{"formula": "ordered ScAs₀.₂P₀.₈", "sg": "I4/m", "xc": "DFT-r2SCAN", "Sc 3d partial density of states at the Fermi level per eV per Sc atom": 0.12, "As 4s partial density of states at the Fermi level per eV per As atom": 0.00, "As 4p partial density of states at the Fermi level per eV per As atom": 0.089, "P 3p partial density of states at the Fermi level per eV per P atom": 0.075}
{"formula": "SrCu₁₀In", "sg": "Pmmm", "xc": "DFT-r2SCAN", "volume per atom [Å³/atom]": 14.7}
{"formula": "Ca₂Zn₃In", "sg": "Cm", "xc": "DFT-r2SCAN", "width of the photon-energy range with hyperbolic dispersion [eV]": 0.00, "interband ε2 averaged over 800–2500 nm": 38}
{"formula": "Y2Ni4AuAs3", "sg": "P-4m2", "xc": "DFT-r2SCAN", "imaginary part of the interband dielectric function at 0.5 eV": 64, "imaginary part of the interband dielectric function at 0.75 eV": 38, "imaginary part of the interband dielectric function at 1 eV": 27, "imaginary part of the interband dielectric function at 1.25 eV": 24, "imaginary part of the interband dielectric function at 1.5 eV": 18, "imaginary part of the interband dielectric function at 2 eV": 13}
{"formula": "InGa₃Al₄P₈", "sg": "R3m", "case": "neutral V(P) (site 8 of 8), 48-atom cell", "xc": "DFT-PBEsol", "remark": "doubtful", "cell spin magnetic moment [Bohr magnetons]": 0.996}
{"formula": "beta-zirconium diiodide", "xc": "HSE06 + SOC", "thermopower S (undoped, T = 900 K) [uV/K]": -68}
{"formula": "LiCuAl₂S₄", "sg": "P2₁", "xc": "DFT-HSE06", "calculated band gap [eV]": 3.79}
{"formula": "Mn5Co6Ga", "sg": "P-3m1", "xc": "DFT-r2SCAN", "net spin moment [μB/atom]": 0.00}